r²SCAN predicts that CuCNSe in P63mc has a cell volume V of 156.4 Å³, a number of atoms in the cell of 8 and a volume per atom of 19.55 Å³. HSE06 predicts that Ti6Ge2Si in P-62m has a volume of the conventional unit cell of 142.8 Å³ and a number of atoms in the cell of 9. B3PW91 gives NaLaIn2Cl6 in R3 a cell volume (hexagonal axes, 30 atoms) of 1003 Å³. HSE06 predicts that Cs4AuHCl2 in P2/m has a unit-cell volume of 349.6 Å³ and a number of atoms in the cell of 8. PET-OMAD-S (machine-learned potential) predicts that BaPtWO6 in P312 has a unit cell volume of 137.0 Å³ and a number of atoms in the cell of 9. r²SCAN predicts that Sc2SeS in R3m has a volume of the unit cell (hexagonal axes) of 228.1 Å³ and a number of atoms in the cell of 12. MACE-MPA-0 (machine-learned potential) gives Pd2CoIn in P4/mmm a unit cell volume (4 atoms) of 62.76 Å³. r²SCAN predicts that Nb2MoRu in Fm-3m has a cell volume (16 atoms) of 258.9 Å³. LDA predicts that CuPt-ordered InGaSb2 has a cell volume V (hexagonal axes) of 369.3 Å³, a number of formula units Z of 3 and a volume per atom of 30.77 Å³. r²SCAN+SOC predicts that SnGeP2 in I-42d has a unit cell volume of 363.7 Å³, a number of formula units Z of 4 and a volume per atom of 22.73 Å³. HSE06 predicts that FrRb2NbTe4 in I-42m has a volume of the unit cell (16 atoms) of 750.7 Å³ and a volume per atom of 46.92 Å³. MACE-MPA-0 (machine-learned potential) predicts that wolframite-type MnMoO4 in P2/c has a cell volume V (12 atoms) of 145.4 Å³.